{"compound": "cubic NaBaLaWO6", "space_group": "No. 216", "method": "vdW-DF2", "computed band gap [eV]": 2.4}